Crystal  Space group  Functional  Result
Cs2PaSe6U  Fm-3m, #225  r²SCAN+rVV10  mean Bader effective charge QB of Cs 0.81 e; mean Bader effective charge QB of Pa 2.16 e; mean Bader effective charge QB of U 2.01 e; mean Bader effective charge QB of Se -0.96 e
ordered Hf2.5Zr1.5N  Ibam, #72  r2SCAN meta-GGA  mean Bader effective charge QB of Hf 0.31 e; mean Bader effective charge QB of Zr 0.83 e; mean Bader effective charge QB of N -2.01 e
Cl2FrTl  R-3m, #166  r²SCAN+rVV10  mean Bader effective charge QB of Fr 0.86 e; mean Bader effective charge QB of Tl 0.73 e; mean Bader effective charge QB of Cl -0.80 e
BiO14Pb4Y3  R-3m, #166  r2SCAN meta-GGA  mean Bader effective charge QB of Pb 2.14 e; mean Bader effective charge QB of Y 2.30 e; mean Bader effective charge QB of Bi 2.00 e; mean Bader effective charge QB of O -1.25 e
Co2Sn2Y  P21/m, #11  r2SCAN meta-GGA  mean Bader effective charge QB of Y 1.72 e; mean Bader effective charge QB of Co -0.56 e; mean Bader effective charge QB of Sn -0.30 e
Al2Ga8In  C2/m, #12  r2SCAN meta-GGA  mean Bader effective charge QB of In 0.14 e; mean Bader effective charge QB of Ga -0.25 e; mean Bader effective charge QB of Al 0.93 e
Cr2MoO9Sr3  P-3m1, #164  r²SCAN+U  mean Bader effective charge QB of Sr 1.63 e; mean Bader effective charge QB of Cr 1.90 e; mean Bader effective charge QB of Mo 2.85 e; mean Bader effective charge QB of O -1.28 e
SiAs2  Pnma  r²SCAN+rVV10  mean Bader effective charge QB of Si 1.04 e; mean Bader effective charge QB of As -0.52 e
NdS2  P4/nmm  r2SCAN meta-GGA  mean Bader effective charge QB of Nd 1.95 e; mean Bader effective charge QB of S -0.98 e
Mo4ReV5  P4/mmm, #123  r2SCAN meta-GGA  mean Bader effective charge QB of V 0.73 e; mean Bader effective charge QB of Mo -0.61 e; mean Bader effective charge QB of Re -1.19 e
Ba2AuGaP  P21/m  r²SCAN+rVV10  mean Bader effective charge QB of Ba 1.28 e; mean Bader effective charge QB of Au -1.15 e; mean Bader effective charge QB of Ga 0.20 e; mean Bader effective charge QB of P -1.61 e
IO6Sr2  P4/mnc, #128  r2SCAN meta-GGA  mean Bader effective charge QB of Sr 1.68 e; mean Bader effective charge QB of I 3.64 e; mean Bader effective charge QB of O -1.17 e
BNi3Y  Imma, #74  r2SCAN meta-GGA  mean Bader effective charge QB of Y 1.75 e; mean Bader effective charge QB of Ni -0.45 e; mean Bader effective charge QB of B -0.42 e
Mn4MoTa  F-43m, #216  r2SCAN meta-GGA  mean Bader effective charge QB of Ta 0.75 e; mean Bader effective charge QB of Mo -0.07 e; mean Bader effective charge QB of Mn -0.17 e
LaPd4Sn2Y  P-6m2, #187  r2SCAN meta-GGA  mean Bader effective charge QB of La 1.58 e; mean Bader effective charge QB of Y 1.78 e; mean Bader effective charge QB of Pd -0.89 e; mean Bader effective charge QB of Sn 0.10 e
Zr2Sb  I4/mmm  r2SCAN meta-GGA  mean Bader effective charge QB of Zr 0.92 e; mean Bader effective charge QB of Sb -1.84 e
MnAl4  Cm  r2SCAN meta-GGA  mean Bader effective charge QB of Mn -2.21 e; mean Bader effective charge QB of Al 0.55 e
CaNa2O4Ru  Imma, #74  r2SCAN meta-GGA  mean Bader effective charge QB of Na 0.87 e; mean Bader effective charge QB of Ca 1.52 e; mean Bader effective charge QB of Ru 1.74 e; mean Bader effective charge QB of O -1.25 e
AlGaSr3  Pmmn, #59  r2SCAN meta-GGA  mean Bader effective charge QB of Sr 0.94 e; mean Bader effective charge QB of Ga -2.14 e; mean Bader effective charge QB of Al -0.68 e
PtSiY  Pnma, #62  r2SCAN meta-GGA  mean Bader effective charge QB of Y 1.77 e; mean Bader effective charge QB of Pt -1.79 e; mean Bader effective charge QB of Si 0.02 e
LaPdAl  P-62m  r2SCAN meta-GGA  mean Bader effective charge QB of La 1.37 e; mean Bader effective charge QB of Pd -1.86 e; mean Bader effective charge QB of Al 0.48 e
C13H10Cl2N2PdS  P-1, #2  r²SCAN+rVV10  mean Bader effective charge QB of N -0.58 e; mean Bader effective charge QB of H 0.08 e; mean Bader effective charge QB of Pd 0.58 e; mean Bader effective charge QB of C 0.04 e; mean Bader effective charge QB of S 0.11 e; mean Bader effective charge QB of Cl -0.42 e
As2GeS6Tl2  P-3, #147  r²SCAN+rVV10  mean Bader effective charge QB of Tl 0.65 e; mean Bader effective charge QB of Ge 1.39 e; mean Bader effective charge QB of As 0.81 e; mean Bader effective charge QB of S -0.72 e
CuGa2Y8  C2/m, #12  r2SCAN meta-GGA  mean Bader effective charge QB of Y 0.95 e; mean Bader effective charge QB of Cu -2.53 e; mean Bader effective charge QB of Ga -2.52 e
Cr3Pd12Ti  P4/mmm, #123  r2SCAN meta-GGA  mean Bader effective charge QB of Ti 1.60 e; mean Bader effective charge QB of Cr 1.01 e; mean Bader effective charge QB of Pd -0.39 e
Cs2Se6U2Zr  C2/m, #12  r²SCAN+rVV10  mean Bader effective charge QB of Cs 0.80 e; mean Bader effective charge QB of U 1.85 e; mean Bader effective charge QB of Zr 1.98 e; mean Bader effective charge QB of Se -1.21 e
CoSn2Y  Immm, #71  r2SCAN meta-GGA  mean Bader effective charge QB of Y 1.64 e; mean Bader effective charge QB of Co -0.73 e; mean Bader effective charge QB of Sn -0.45 e
FeSi3Ta4  I4/mcm, #140  r2SCAN meta-GGA  mean Bader effective charge QB of Ta 0.82 e; mean Bader effective charge QB of Fe 0.13 e; mean Bader effective charge QB of Si -1.14 e
K3NpPb2Te6  C2/m, #12  r²SCAN+rVV10  mean Bader effective charge QB of K 0.79 e; mean Bader effective charge QB of Pb 0.79 e; mean Bader effective charge QB of Np 1.72 e; mean Bader effective charge QB of Te -0.94 e
AlInIrO6  P-31c, #163  r2SCAN meta-GGA  mean Bader effective charge QB of In 2.06 e; mean Bader effective charge QB of Al 2.59 e; mean Bader effective charge QB of Ir 2.28 e; mean Bader effective charge QB of O -1.16 e
CeCs2Se4Sn  P2/m, #10  r²SCAN+rVV10  mean Bader effective charge QB of Cs 0.77 e; mean Bader effective charge QB of Ce 1.84 e; mean Bader effective charge QB of Sn 0.99 e; mean Bader effective charge QB of Se -1.09 e
dipotassium manganate (K2MnO4)  Pnma, #62  r²SCAN+U  mean Bader effective charge QB of K 0.88 e; mean Bader effective charge QB of Mn 1.99 e; mean Bader effective charge QB of O -0.94 e